Simulation summary

Formula	Symmetry	System	Method	Remark	Zero-phonon energy for electron capture at a centre of charge 0 [eV]	Franck-Condon shift d_FC for capture of an electron by a center of charge 0 [eV]	Average vibrational quantum for electron capture by a centre of charge 0 [meV]	Lower limit on the Huang–Rhys factor for electron capture by a center of charge 0	Classical nonradiative multiphonon (NMP) barrier for electron capture in charge state 0 [eV]	Luminescence band maximum for radiative capture of an electron by the defect with charge 0 [eV]
Mg2CdZnSe4	I-42m	lithium atom occupying a cadmium lattice site	r²SCAN+rVV10 with HSE06 band edges	further charges may be stable	2.10	0.65	24	26.9	0.81	1.45